According to DFT-r2SCAN, AgEuCeSi$_{3}$ (Fmmm) has a states at the Fermi level of 0.60 per eV per atom. At the DFT-HSE06 level, Rh$_{2}$CrCd (P4/mmm) (remark: doubtful: a missing or small moment may come from starting with too little spin, or none) shows a formation energy of 0.17 eV per atom. At the DFT-PBEsol level, tribarium tungstate (Fm$\bar{3}$m) (pressure: 15 GPa) (remark: doubtful) shows a hole mass (harmonic mean over directions) of 0.635 m_e. At the r²SCAN+rVV10 with HSE06 band edges level, the ZnF$_{2}$(100)/cubic ZrO$_{2}$(111) heterojunction shows a valence offset (film less substrate) of -1.73 eV and a conduction offset (film less substrate) of -0.57 eV. According to r²SCAN+rVV10, CrGaTe$_{3}$ (Pnma) has a mean Bader basin volume (Ga) of 17.4 Å³, a mean Bader basin volume (Cr) of 12.5 Å³ and a mean Bader basin volume (Te) of 39.1 Å³. At the r²SCAN + SOC level, CB electrons in YLF (YLF) (remark: The electrons are so heavy that they may hop rather than move in bands, which the calculation assumes) shows a Seebeck coefficient at 600 K (doping 1e+18 per cm³) of -880 μV/K, a Seebeck coefficient at 600 K (doping 1e+19 per cm³) of -682 μV/K, a Seebeck coefficient at 600 K (doping 1e+20 per cm³) of -484 μV/K and a Seebeck coefficient at 600 K (doping 1e+21 per cm³) of -285 μV/K. At the LAK level, boron nitride (F$\bar{4}$3m) (sheared by +1.5% between the [110] and [001] axes) shows an energy relative to the unstrained cell of 1.936 meV/atom and a shear stress of 7.026 GPa. According to PBE0, C on Al's site next to interstitial O in alpha-Al2O3 (R-3c) (remark: the host may rearrange around C_Al–O_i(+3)) has a binding energy (positive if they attract) (C_Al(+2) + O_i(+1) → C_Al–O_i(+3)) of 1.29 eV. At the DFT-r2SCAN level, MgAu2Al (P4/mmm) shows a formation energy of -0.47 eV per atom. At the DFT-PBEsol level, ZnHg$_{2}$MgTe$_{4}$ (I$\bar{4}$2m) (temperature: 300) shows a lattice thermal conductivity along c at 300 K by the Boltzmann equation in PBEsol of 1.09 W/(m K). According to DFT-HSE06, L12 Pt$_{3}$Zr (-1.5% biaxial strain parallel to (001)) has a lowest optical phonon at the zone centre (negative if imaginary) of 110.3 cm⁻¹. At the r²SCAN with HSE06 band edges level, O vacancy in Y2O2Te (I4/mmm) (in the growth that favours it most) (remark: further charges may be stable) shows a formation energy with Fermi level at valence band top (charge +2) of -1.75 eV, a formation energy with Fermi level at valence band top (charge +1) of -1.23 eV and a formation energy with Fermi level at valence band top (charge 0) of 0.17 eV.